First-principles data

## TiNbH4 in P4/mmm
r²SCAN results
ρ_ph(300 K) along the best-conducting direction (r2SCAN): 21.08 uOhm cm
resistivity ratio of the least conductive to the most conductive direction at the r2SCAN level: 1.32
electrical resistivity due to phonon scattering at 77 K, calculated with Ziman's formula and the r2SCAN functional: 3.13 uOhm cm
phonon-limited temperature coefficient of resistivity α (300 K): 0.391 % per K
r2SCAN Drude scattering time τ at 300 K: 12.5 fs
intraband plasma energy at the r2SCAN level: 4.13 eV

## La8Ni4Al4I3 in P-6m2
r²SCAN results
E_form: -0.71 eV/atom

## K2PbO3 in Cmc21
an optimally tuned hybrid with spin-orbit coupling results
calculated band gap: 3.54 eV

## CaHg(SeO3)2 in P21/c
r²SCAN results
net spin moment: 0.00 μB per atom